* ytterbium orthovanadate (space group I4_1/amd, #141): revPBE volume of the conventional unit cell 329.8 Å³, number of formula units Z 4, volume per atom 13.74 Å³
* La2SbTe (space group C2/m, #12): PBEsol volume of the unit cell 264.5 Å³, number of atoms in the cell 8, volume per atom 33.07 Å³